formula  symmetry  case  theory  remark  result
GdAgGe  P-62m, hexagonal  -  r²SCAN  -  mean Bader charge (Gd) 1.54 e; mean Bader charge (Ag) -0.42 e; mean Bader charge (Ge) -1.11 e
TlCuGa2Br8  P-3, trigonal  -  r2SCAN+rVV10  -  electron effective mass 0.42 m_e
K3PbIrO6  R-3c, rhombohedral  -  r²SCAN  -  energy above hull 0.0 meV/atom; cohesive energy 4.03 eV/atom; density 5.67 g/cm³; formation energy with spin-orbit coupling -1.326 eV/atom
NiSc2SbO6  R3, rhombohedral  -  r2SCAN+U+rVV10  the magnetic order is undecided  largest atomic moment 1.69 μB; magnetisation 0.10 T; lead of parallel spins over the best other order -9 meV per magnetic atom
Ca2VO4Cl  Pbcm, orthorhombic  Mo_V defect  r2SCAN with HSE06 band edges  -  emission width at 300 K (hole capture at charge 0) 0.73 eV
AgAlSiSe4  I-4  Se on Si's site, in the growth that favours it most  r2SCAN+rVV10 with HSE06 band edges  further charges may be stable  formation energy with Fermi level in mid gap 1.58 eV
Ge5SSe4  C2/m, monoclinic  -  GGA-PBEsol  -  volume 21.0 Å³/atom
AgIn5Te8  F-43m, cubic  -  r2SCAN+rVV10  -  volume 32.6 Å³/atom